Calculations on ScNbGa2 (Pmm2) with PET-OMAD-S (machine-learned potential) yield a volume of the unit cell (Z = 1) of 70.93 Å³.